Simulation summary

| compound | space group | method | remark | result |
|---|---|---|---|---|
| WNb2TaS8 | Pmm2 | GFN1-xTB (tight binding) | - | volume of the conventional unit cell (12 atoms) 200.7 Å³ |
| TaBiSr2O6 | P2_1/c | DFT-r2SCAN | - | volume of the conventional unit cell (Z = 2) 298.4 Å³; volume per atom 14.92 Å³ |
| Ag2BeGeO4 | I-4 | DFT-r2SCAN | - | volume of the conventional unit cell (16 atoms) 188.3 Å³ |
| ordered Ga0.5Al0.5Sb | R3m | MACE-MPA-0 (machine-learned potential) | - | volume of the conventional unit cell (hexagonal axes) 358.4 Å³; number of atoms in the cell 12 |
| SnGaAlMgAs4 | I-4 | SevenNet-l3i5+D3(BJ) (machine-learned potential) | - | volume of the conventional unit cell (16 atoms) 402.7 Å³; volume per atom 25.17 Å³ |
| alpha-MnMoO4 | C2/m | DFT (LDA) | it relaxed far from the starting structure | volume of the conventional unit cell 580.8 Å³; number of atoms in the cell 48 |
| Ta3HfCN3 | Pm-3m | r2SCAN-L | - | volume of the conventional unit cell (8 atoms) 88.36 Å³ |
| GaAl8Si | P1 | DFT-HSE06 | - | volume of the conventional unit cell 161.2 Å³; number of atoms in the cell 10 |
| PbGaY | P-62m | PET-OMAD-S (machine-learned potential) | - | volume of the conventional unit cell (Z = 3) 217.2 Å³ |
| MoCr2O9 | P-3m1 | AM05 | - | volume of the conventional unit cell (12 atoms) 146.4 Å³ |
| RaLa24As23 | I422 | DFT-r2SCAN | - | volume of the conventional unit cell (96 atoms) 2604 Å³; volume per atom 27.13 Å³ |
| MoWSi2C4 | P3m1 | SevenNet-0 (machine-learned potential) | - | volume of the conventional unit cell 92.36 Å³; number of atoms in the cell 8 |
| Zn7MgS6O2 | P3m1 | DFT (LDA) | - | volume of the conventional unit cell 272.7 Å³; number of atoms in the cell 16 |
| TaWSi2 | P-6m2 | DFT-PBEsol | - | volume of the conventional unit cell (Z = 1) 60.60 Å³; volume per atom 15.15 Å³ |
| Fr2NaAl3F12 | R-3m | DFT-r2SCAN | - | volume of the conventional unit cell (hexagonal axes) 793.3 Å³; number of formula units Z 3 |
| ZnMg3Cd2O6 | Cm | MACE-MPA-0 (machine-learned potential) | - | volume of the conventional unit cell (24 atoms) 325.0 Å³ |